r²SCAN, quasi-harmonic to first order gives UMn (Fd-3m) an average linear CTE at room temperature (r2SCAN) of 14.48 ×10⁻⁶ K⁻¹, an average linear thermal expansion coefficient from 300 to 1000 K calculated with r2SCAN of 15.5 ×10⁻⁶ K⁻¹, a thermodynamic Gruneisen parameter γ_th at room temperature from the r2SCAN meta-GGA of 1.64 and a r2SCAN thermal pressure coefficient at room temperature of 3.99 MPa/K.